First-principles data

Formula & Symmetry & Functional & Result \\
\hline
monoclinic Zr2TiNi3PdAs4 & Pm & DFT-r2SCAN & ρλ figure of merit along the worst transport axis 192 ×10⁻¹⁶ Ω m² \\
MgCo6P4 & P-6m2 & DFT-r2SCAN & ρλ figure of merit along the worst transport axis 33.7 ×10⁻¹⁶ Ω m²; transport spin polarization 67 % \\
orthorhombic Ca3Pd4Zn4 & Immm & DFT-r2SCAN & ρλ figure of merit along the worst transport axis 21.5 ×10⁻¹⁶ Ω m² \\
MgZnGe & P4/nmm & DFT-r2SCAN & ρλ figure of merit along the worst transport axis 32.8 ×10⁻¹⁶ Ω m² \\
monoclinic La4RhSn & P21/m & DFT-r2SCAN & ρλ figure of merit along the worst transport axis 61.2 ×10⁻¹⁶ Ω m² \\
tetragonal Sr2MgAg4Sn3 & P-4m2 & DFT-r2SCAN & ρλ figure of merit along the worst transport axis 21.7 ×10⁻¹⁶ Ω m² \\
monoclinic NiPt2O2(AsO4) & C2/c & r²SCAN+U & ρλ figure of merit along the worst transport axis 340 ×10⁻¹⁶ Ω m² \\
monoclinic ThRuIn & C2/m & DFT-r2SCAN & ρλ figure of merit along the worst transport axis 35.2 ×10⁻¹⁶ Ω m² \\
orthorhombic RhCu5 & Cmmm & DFT-r2SCAN & ρλ figure of merit along the worst transport axis 14.4 ×10⁻¹⁶ Ω m² \\
Ca2NiRhGe2 & P-4m2 & DFT-r2SCAN & ρλ figure of merit along the worst transport axis 25.5 ×10⁻¹⁶ Ω m²; transport spin polarization 15 % \\
rhombohedral AuSn2Se & R-3m & r²SCAN+rVV10 & ρλ figure of merit along the worst transport axis 12.1 ×10⁻¹⁶ Ω m² \\
orthorhombic Pt4B & Ccce & DFT-r2SCAN & ρλ figure of merit along the worst transport axis 10.7 ×10⁻¹⁶ Ω m² \\
monoclinic Sr2ZrTaO6 & C2/m & DFT-r2SCAN & ρλ figure of merit along the worst transport axis 22.5 ×10⁻¹⁶ Ω m² \\
monoclinic Ti2W3Si4 & P21/c & DFT-r2SCAN & ρλ figure of merit along the worst transport axis 16.5 ×10⁻¹⁶ Ω m² \\
tetragonal LaTiN2 & P4/nmm & DFT-r2SCAN & ρλ figure of merit along the worst transport axis 20.8 ×10⁻¹⁶ Ω m² \\
La13Ag2 & P-1 & DFT-r2SCAN & ρλ figure of merit along the worst transport axis 39.7 ×10⁻¹⁶ Ω m² \\
monoclinic AuP2 & C2/c & DFT-r2SCAN & ρλ figure of merit along the worst transport axis 26.4 ×10⁻¹⁶ Ω m² \\
rhombohedral Y2Pt2Zn15 & R-3m & DFT-r2SCAN & ρλ figure of merit along the worst transport axis 19.2 ×10⁻¹⁶ Ω m² \\
Y6Ni2Ga & Immm & DFT-r2SCAN & ρλ figure of merit along the worst transport axis 39.3 ×10⁻¹⁶ Ω m² \\
hexagonal LaPdP & P-6m2 & DFT-r2SCAN & ρλ figure of merit along the worst transport axis 47.4 ×10⁻¹⁶ Ω m² \\
tetragonal CaMgAgSn2 & I-4m2 & DFT-r2SCAN & ρλ figure of merit along the worst transport axis 33.9 ×10⁻¹⁶ Ω m² \\
triclinic Ba2Co2Ge2C & P-1 & DFT-r2SCAN & ρλ figure of merit along the worst transport axis 62.8 ×10⁻¹⁶ Ω m² \\
hexagonal ZrRuGa & P-62m & DFT-r2SCAN & ρλ figure of merit along the worst transport axis 48.7 ×10⁻¹⁶ Ω m² \\
orthorhombic FeRu3O6 & Cmmm & r²SCAN+U & ρλ figure of merit along the worst transport axis 31.5 ×10⁻¹⁶ Ω m²; transport spin polarization -43 % \\